Simulation summary

Task: estimate the r2SCAN+rVV10 result for tetradymite Bi₂Te₂S (temperature: 600 K).
Answer: a-axis lattice thermal conductivity 1.3 W/(m K) and κ_lat (b axis) 1.3 W/(m K)

Task: estimate the DFT-HSE06 result for C16H16N2 in P21/c.
Answer: calculated E_gap 3.16 eV

Task: estimate the r2SCANh result for CdBeSe2 in I-42d (on the lattice of MgBeSe2).
Answer: calculated Eg (direct) 3.075 eV

Q: What does r2SCAN+rVV10 give for EuBr3·6H2O in P2/c?
A: The calculated E_gap is 0.29 eV.

Q: What does r2SCAN+D4 give for Bi₁₆Se₃ in R3̄m?
A: The mean atomic volume is 34.4 Å³ per atom.

Task: estimate the DFT-r2SCAN result for La₃Ni₂PtSn₃ in P6̄2m.
Answer: unscreened intraband plasma energy 1.99 eV, lowest bare plasma energy over all polarisations 1.52 eV, energy of the lowest plasmon mode 13.40 eV, solar-weighted absorptance of an optically thick sample 46 %, visible transmittance T_vis at a film thickness of 10 nm 20 % and hyperbolic spectral bandwidth Δ(ħω) 0.00 eV

Task: estimate the r2SCAN with HSE06 band edges result for a Hᵢ center in SrGa₂O₄ in P2₁/c (optimal growth conditions for forming the defect).
Answer: formation energy ΔEf with the Fermi level at the center of the bandgap 0.08 eV

Q: What does r2SCAN+rVV10 give for Zr2Se3S in Pmn21 (at 600 K)?
A: The a-axis lattice thermal conductivity is 4.4 W/(m K), the κ_lat (b axis) is 4.0 W/(m K) and the phonon thermal conductivity parallel to c is 0.81 W/(m K).

Task: estimate the DFT-r2SCAN result for LaCoN₃ in P1̄.
Answer: energy difference between the first and second conduction bands 0.44 eV

Q: What does DFT-r2SCAN give for Ba₂Ag₄O₃ in C2/m?
A: The mean atomic volume is 18.2 Å³ per atom.

Q: What does DFT-r2SCAN give for CdMoTeO₆ in P4̄2₁m?
A: The refractive index for light polarized perpendicular to the c axis is 2.197 and the refractive index for light polarized along the c axis is 1.973.

Q: What does r2SCAN+rVV10 give for AgHg₂InS₄ in Cm?
A: The R at λ = 450 nm is 25 %, the R at λ = 550 nm is 24 %, the R at λ = 633 nm is 23 % and the R at λ = 650 nm is 23 %.

Q: What does DFT-HSE06 give for SrCa₂Bi₂ in P3̄m1?
A: The calculated E_gap is 1.44 eV.

Task: estimate the r2SCAN shifted to the HSE06 gap result for LiRhF₅ in C2/c.
Answer: calculated absorption edge offset above Eg 0.02 eV, absorption threshold for vertical transitions at α = 10 μm⁻¹ 3.87 eV, 589 nm absorption coefficient due to k-conserving transitions 0.00 per μm and theoretical maximum power conversion efficiency of a 0.5 μm thick solar cell from direct absorption 11.3 %

Q: What does DFT-r2SCAN give for CsMn₈GaGeSe₄ in P4/mmm?
A: The net magnetization is 0.00 μB per atom.

Q: What does DFT-r2SCAN give for RbScO₂ in P6₃/mmc?
A: The rubidium electric field gradient (Vzz) is -17.1 ×10²¹ V/m², the asymmetry parameter of the electric field gradient at Rb is 0.00, the magnitude of the Rb quadrupole coupling constant is 55.3 MHz, the highest ν_NQR(Rb) is 27.6 MHz, the scandium electric field gradient (Vzz) is 3.41 ×10²¹ V/m² and the asymmetry parameter of the electric field gradient at Sc is 0.00.

Q: What does r2SCAN+rVV10 with HSE06 band edges give for a v_O center in C₁₆H₁₇N₃O₄ in P1̄ (Wyckoff position 2i (0.39, 0.95, 0.74), chemical potentials set by the decomposition products) (remark: Its formation energy is below zero at every Fermi level, so either the crystal takes up this defect in bulk, or a competing phase that would limit it isn't listed)?
A: The E_f(q = 0, EF = E_VBM) is -0.81 eV.

Task: estimate the DFT-r2SCAN result for CrMnGaC in R3m.
Answer: chromium electric field gradient (Vzz) 1.53 ×10²¹ V/m², asymmetry parameter of the electric field gradient at Cr 0.00, magnitude of the Cr quadrupole coupling constant 5.56 MHz, highest ν_NQR(Cr) 2.78 MHz, manganese electric field gradient (Vzz) 0.84 ×10²¹ V/m² and asymmetry parameter of the electric field gradient at Mn 0.00

Q: What does DFT-r2SCAN give for AgZnPdF₆ in C2/c?
A: The net magnetization is 0.00 μB per atom.

Task: estimate the DFT-r2SCAN result for La₂Rh₇P₄ in Pmn2₁.
Answer: formation enthalpy -1.09 eV per atom

Q: What does r2SCAN with HSE06 band edges give for O vacancy in Sr3ZnPdO6 in R-3c?
A: The (0/+) CTL above the VBM is 1.74 eV, the (0/+) CTL below the CBM is 2.08 eV, the (-/0) CTL above the VBM is 2.94 eV and the (-/0) CTL below the CBM is 0.88 eV.

Task: estimate the DFT-r2SCAN result for Y₅Ir₂Au in I4/mcm.
Answer: formation enthalpy -0.81 eV per atom

Q: What does r2SCAN+U give for Sr2Cr3O8 in P-1?
A: The energy above hull (E_hull) is 85 meV atom⁻¹ and the density is 4.62 g/cm^3.

Task: estimate the r2SCAN+rVV10 result for BaLaCu2Sb2 in P-3m1.
Answer: ρλ product along the least favorable axis 722 ×10⁻¹⁶ Ω m²

Task: estimate the r2SCAN+U result for kosmochlor (NaCrSi₂O₆) (temperature: 600 K).
Answer: a-axis lattice thermal conductivity 4.0 W/(m K), κ_lat (b axis) 4.1 W/(m K) and phonon thermal conductivity parallel to c 6.2 W/(m K)

Task: estimate the DFT-r2SCAN result for the LaAuAl (001) surface in Pnma (La-terminated, with AuAl beneath).
Answer: isotropic surface stress f (tensile positive) 0.3 N/m

Q: What does r2SCAN+rVV10 give for C₁₉H₁₅BINO₂ in P1̄?
A: The boron electric field gradient (Vzz) is 3.02 ×10²¹ V/m², the asymmetry parameter of the electric field gradient at B is 0.30, the magnitude of the B quadrupole coupling constant is 2.96 MHz, the highest ν_NQR(B) is 1.50 MHz, the nitrogen electric field gradient (Vzz) is -7.18 ×10²¹ V/m² and the asymmetry parameter of the electric field gradient at N is 0.04.

Task: estimate the DFT-r2SCAN result for Nb₈W₂Mo in C2/m.
Answer: elastic tensor component C46 -32.5 GPa

Task: estimate the DFT-r2SCAN result for LaInSn2 in P4/mmm.
Answer: La 5d projected DOS at the Fermi level (states/eV per La atom) 0.38, La 4f projected DOS at the Fermi level (states/eV per La atom) 0.15, In 5s projected DOS at the Fermi level (states/eV per In atom) 0.14, In 5p projected DOS at the Fermi level (states/eV per In atom) 0.22, Sn 5s projected DOS at the Fermi level (states/eV per Sn atom) 0.047 and Sn 5p projected DOS at the Fermi level (states/eV per Sn atom) 0.39

Task: estimate the DFT-r2SCAN result for Hf₃Te₂ in I4/mmm.
Answer: electronic DOS in a window of about ±0.2 eV centered on the Fermi energy 0.425 states/eV per atom

Task: estimate the r2SCAN+rVV10 result for C₁₂H₁₉BiCl₂N₂ in P1̄.
Answer: conduction-band effective mass 4.20 m0

Q: What does r2SCAN+D3(BJ) give for N₂H₈AtCl in F4̄3m (pressure: 6 GPa)?
A: The mean atomic volume is 9.9 Å³ per atom.